Computed values

We ran HSE06 + SOC on electrons in Ga4CaO7 in C2/c, no. 15 and found that its peak relaxation-time-normalized power factor at 300 K is 2.5 ×10¹⁰ W/(m K² s), its peak relaxation-time-normalized power factor at 600 K is 7.1 ×10¹⁰ W/(m K² s) and its peak relaxation-time-normalized power factor at 900 K is 13 ×10¹⁰ W/(m K² s).
When electrons in Pt3Sr2O8 in C2/m, no. 12 is calculated with HSE06 + SOC, the peak relaxation-time-normalized power factor at 300 K is 12 ×10¹⁰ W/(m K² s), the peak relaxation-time-normalized power factor at 600 K is 19 ×10¹⁰ W/(m K² s) and the peak relaxation-time-normalized power factor at 900 K is 20 ×10¹⁰ W/(m K² s).
We ran r2SCAN + SOC on electrons in Mg5Te4S in I-4m2 and found that its peak relaxation-time-normalized power factor at 300 K is 2.1 ×10¹⁰ W/(m K² s), its peak relaxation-time-normalized power factor at 600 K is 7.0 ×10¹⁰ W/(m K² s) and its peak relaxation-time-normalized power factor at 900 K is 16 ×10¹⁰ W/(m K² s).
We ran r2SCAN + SOC on electrons in TeSO4 in Ima2, no. 46 and found that its peak relaxation-time-normalized power factor at 300 K is 15 ×10¹⁰ W/(m K² s), its peak relaxation-time-normalized power factor at 600 K is 30 ×10¹⁰ W/(m K² s) and its peak relaxation-time-normalized power factor at 900 K is 41 ×10¹⁰ W/(m K² s).